First-principles data

RbPdAs (C2/m) by r²SCAN+rVV10 => mean atomic volume 26.1 A^3/atom
PdCo2Pt5Ni2 (P2/m) by r²SCAN+rVV10 => mean atomic volume 13.5 A^3/atom